crystal, symmetry, functional, absorptive part ε2 of the interband dielectric function averaged from 800 to 2500 nm
Mg2Pd3Ti, "P4/mmm, no. 123", r2SCAN, 36
CGa2La2Ru2, "C2/m, no. 12", r2SCAN, 23